DFT results

Crystal, Space group, Functional, Result
Pd₄AgAu intermetallic, Cmmm, hybrid DFT (HSE06), calculated VBM–CBM gap 0.00 eV
CoNiSi (cobalt nickel silicide), Pnma, DFT (r2SCAN), "Co 3d orbital occupancy per atom 8.0; cobalt 3d band centre (filled states only, Fermi level at zero) -2.01 eV; Ni 3d orbital occupancy per atom 8.9; nickel 3d band centre (filled states only, Fermi level at zero) -2.07 eV; Si 3p orbital occupancy per atom 3.0; silicon 3p band centre (filled states only, Fermi level at zero) -4.91 eV"
GaAl₇O₁₂ (gallium aluminum oxide), R-3, DFT (r2SCAN), constant-volume specific heat capacity at 298 K 0.712 J g⁻¹ K⁻¹
CuSbBO₅, C2/c, r2SCAN+U, energy above the ground-state hull 95 meV/atom; calculated density 5.51 g/cc; ΔHf (incl. SOC) -1.677 eV atom⁻¹